compound, symmetry, method, nearest neighbours (Cr–At) [Å]
CrAt2, "C2/m, #12", r2SCAN+rVV10, 2.84